First-principles data

r2SCAN+rVV10 run on HfAu2Te3 in P2_1/m, no. 11 finished: Fermi-level density of states = 0.12 per eV per atom
r2SCAN+U run on Ag2CuBrCl3 in R-3m finished: Fermi-level density of states = 0.67 per eV per atom
r2SCAN meta-GGA run on Zn2Pd4ScY in R-3m, no. 166 finished: Fermi-level density of states = 0.51 per eV per atom
r2SCAN meta-GGA run on PtNi12Co3 in P4/mmm, no. 123 finished: Fermi-level density of states = 1.09 per eV per atom
r2SCAN meta-GGA run on Zn3Ca2Sr2 in R-3m, no. 166 finished: Fermi-level density of states = 0.58 per eV per atom
r2SCAN meta-GGA run on Al12Mg16Sb in Cm, no. 8 finished: Fermi-level density of states = 0.35 per eV per atom
r2SCAN meta-GGA run on Zn5PdLa6 in Cmmm, no. 65 finished: Fermi-level density of states = 0.91 per eV per atom
r2SCAN meta-GGA run on Y3MgNi in P21/m finished: Fermi-level density of states = 0.69 per eV per atom
r2SCAN meta-GGA run on Pt4WV in P4/mmm, no. 123 finished: Fermi-level density of states = 0.61 per eV per atom
r2SCAN meta-GGA run on MnMgB4 in P6/mmm, no. 191 finished: Fermi-level density of states = 0.27 per eV per atom
r2SCAN meta-GGA run on Ca2BN2 in I4/mmm, no. 139 finished: Fermi-level density of states = 0.31 per eV per atom
r2SCAN meta-GGA run on Zn4AuMg5 in P4/mmm, no. 123 finished: Fermi-level density of states = 0.29 per eV per atom
r2SCAN meta-GGA run on Zn2PdMg in Pmmn, no. 59 finished: Fermi-level density of states = 0.29 per eV per atom
r2SCAN meta-GGA run on Al2AuSr in Cmcm, no. 63 finished: Fermi-level density of states = 0.36 per eV per atom
r2SCAN meta-GGA run on BaFe2C2 in I4/mmm finished: Fermi-level density of states = 0.44 per eV per atom
r2SCAN meta-GGA run on Al3CoY in Pnma, no. 62 finished: Fermi-level density of states = 0.45 per eV per atom